Computed values

compound & space group & case & theory & remark & result \\
\hline
CuTi$_{3}$ & No. 223 & - & PBEsol & doubtful: the average over energy may be far from the value at the Fermi level itself, and can even change the other way & density of states within about 0.2 eV of the Fermi level 1.260 states/eV per atom \\
AgW$_{5}$ & No. 65 & (001) biaxial strain, ε = +2% & r2SCAN & - & density of states within about 0.2 eV of the Fermi level 0.834 states/eV per atom; energy relative to the unstrained cell 17.43 meV/atom; mean in-plane stress, positive in tension 8.095 GPa \\
Sr2Pt3CdSb4 & P-4m2 & - & LDA & - & density of states within about 0.2 eV of the Fermi level 0.290 states/eV per atom \\
BaLa$_{2}$Mg$_{3}$ & No. 123 & -4.5% uniaxial strain parallel to [110] & r2SCAN & - & density of states within about 0.2 eV of the Fermi level 0.901 states/eV per atom; energy relative to the unstrained cell 9.845 meV/atom; uniaxial stress, positive in tension -2.008 GPa \\
CaScTl$_{6}$ & No. 123 & - & r2SCAN & - & density of states within about 0.2 eV of the Fermi level 0.638 states/eV per atom \\
AuPd3 & I4/mmm & - & AM05 & - & density of states within about 0.2 eV of the Fermi level 1.602 states/eV per atom; mean Fermi velocity 2.474 10⁵ m/s \\
Y4Pd2Ag & R-3m & - & PBEsol & - & density of states within about 0.2 eV of the Fermi level 0.771 states/eV per atom; shear modulus (Hill average) 21.89 GPa; Young's modulus (Hill average) 59.80 GPa; elastic constant C11 100.0 GPa; elastic constant C12 68.55 GPa; elastic constant C13 58.62 GPa \\
CoMo$_{4}$P & No. 97 & - & r2SCAN+SOC & - & density of states within about 0.2 eV of the Fermi level 0.882 states/eV per atom \\